First-principles data

- O6Sc2SiSr (space group P-1): r2SCAN magnetic moment 0.00 μB/formula unit
- CaCu4O3 (space group Pc): r2SCAN magnetic moment 0.00 μB per formula unit
- PbRh2Th2 (space group Cmmm): r2SCAN total magnetic moment per formula unit 0.00 μB
- Y2Si (space group Cmcm): r2SCAN total spin moment 0.00 μB per formula unit